{"compound": "Ge3Sm2Zn6", "space_group": "P-62m, No. 189", "method": "r2SCAN meta-GGA", "real relative permittivity (n² − k²) at 633 nm": 18, "imaginary part of the relative permittivity at 633 nm": 40}
{"compound": "Bi2In2La", "space_group": "Cmcm, No. 63", "method": "r²SCAN+rVV10", "real relative permittivity (n² − k²) at 633 nm": -12, "imaginary part of the relative permittivity at 633 nm": 27}
{"compound": "Hf4InRh", "space_group": "P4/mmm, No. 123", "method": "r2SCAN meta-GGA", "real relative permittivity (n² − k²) at 633 nm": 5.7, "imaginary part of the relative permittivity at 633 nm": 28}
{"compound": "Mg5PdSn", "space_group": "P4/mmm, No. 123", "method": "r2SCAN meta-GGA", "real relative permittivity (n² − k²) at 633 nm": -0.01, "imaginary part of the relative permittivity at 633 nm": 17}
{"compound": "GdRu2P2", "space_group": "I4/mmm", "method": "r2SCAN meta-GGA", "real relative permittivity (n² − k²) at 633 nm": 7.1, "imaginary part of the relative permittivity at 633 nm": 16}
{"compound": "Au2BiZn", "space_group": "P2_1/m, No. 11", "method": "r2SCAN meta-GGA", "real relative permittivity (n² − k²) at 633 nm": -13, "imaginary part of the relative permittivity at 633 nm": 25}
{"compound": "Pt2Y3Zn", "space_group": "P4/mmm, No. 123", "method": "r2SCAN meta-GGA", "real relative permittivity (n² − k²) at 633 nm": -4.9, "imaginary part of the relative permittivity at 633 nm": 11}
{"compound": "YbCuW2O8", "space_group": "P2/c", "method": "r2SCAN meta-GGA", "real relative permittivity (n² − k²) at 633 nm": 6.6, "imaginary part of the relative permittivity at 633 nm": 0.89}
{"compound": "Mg2Pt9In", "space_group": "P4/mmm", "method": "r2SCAN meta-GGA", "real relative permittivity (n² − k²) at 633 nm": 1.3, "imaginary part of the relative permittivity at 633 nm": 32}
{"compound": "Hf2Zr3NbN6", "space_group": "C2/m", "method": "r2SCAN meta-GGA", "real relative permittivity (n² − k²) at 633 nm": -18, "imaginary part of the relative permittivity at 633 nm": 7.3}
{"compound": "Cu3PdRh", "space_group": "Cm, No. 8", "method": "r2SCAN meta-GGA", "real relative permittivity (n² − k²) at 633 nm": -14, "imaginary part of the relative permittivity at 633 nm": 21}
{"compound": "AlMg3", "space_group": "Pm-3m, No. 221", "method": "r2SCAN meta-GGA", "real relative permittivity (n² − k²) at 633 nm": -29, "imaginary part of the relative permittivity at 633 nm": 20}
{"compound": "Ga2IrLaNi", "space_group": "I-4m2, No. 119", "method": "r2SCAN meta-GGA", "real relative permittivity (n² − k²) at 633 nm": -4.4, "imaginary part of the relative permittivity at 633 nm": 16}
{"compound": "LaRhCuP2", "space_group": "I-4m2", "method": "r2SCAN meta-GGA", "real relative permittivity (n² − k²) at 633 nm": 1.1, "imaginary part of the relative permittivity at 633 nm": 17}
{"compound": "Hf2ZrRh3", "space_group": "P4/mmm", "method": "r2SCAN meta-GGA", "real relative permittivity (n² − k²) at 633 nm": -2.0, "imaginary part of the relative permittivity at 633 nm": 13}
{"compound": "Ge2HfZr", "space_group": "Pmc2_1, No. 26", "method": "r2SCAN meta-GGA", "real relative permittivity (n² − k²) at 633 nm": 2.0, "imaginary part of the relative permittivity at 633 nm": 19}